Simulation summary

1. Y2ScSe4 in Imma: r2SCAN+rVV10 ε′(633 nm) 4.8, imaginary dielectric function ε2(633 nm) 1.1
2. Mg₂Ga₂O₅ in R3m: r²SCAN min. optical phonon freq. at Γ (imag. as negative) 70.37 cm-1